First-principles data

r²SCAN+rVV10 run on orthorhombic HfSe3 (Cmcm), (110)-oriented surface, Se termination above Hf finished: surface energy = 0.38 J/m²